DFT results

Task: estimate the r2SCAN+U result for CoTiTeO6 (P-31c).
Answer: compression modulus 145 GPa

Task: estimate the r2SCAN+rVV10 result for TeS (P2₁2₁2₁).
Answer: compression modulus 10 GPa

Q: What does r2SCAN+U give for MgCoSiO₄ (Pnma)?
A: The compression modulus is 141 GPa.

Task: estimate the DFT-r2SCAN result for CaHf₃N₄ (P6₃/mmc).
Answer: compression modulus 222 GPa